First-principles data

ZnBe₂SeS₂ (space group Cmc2₁, no. 36), P_S center
functional: r²SCAN, against HSE06's band edges
defect acceptor level above the valence band edge: 1.03 eV
distance of the deepest charge transition level from the closer band edge: 1.03 eV
peak position of the acceptor luminescence band: 2.68 eV
classical barrier for nonradiative carrier capture: 4.53 eV

MgHgSeS (space group R3m), Ag on Mg's site
functional: a hydrogen-like model (on r²SCAN+rVV10's band mass)
remark: a hydrogen-like estimate
defect acceptor level above the valence band edge: 0.06 eV
distance of the deepest charge transition level from the closer band edge: 0.06 eV

carbon dioxide (space group P4₂/mnm, no. 136), B_C center
functional: r²SCAN+rVV10, against HSE06's band edges
remark: relaxed again to a volume 9% smaller than its try's
defect acceptor level above the valence band edge: 3.90 eV
distance of the deepest charge transition level from the closer band edge: 3.90 eV
defect emission peak energy: 4.24 eV
classical barrier for nonradiative carrier capture: 15.57 eV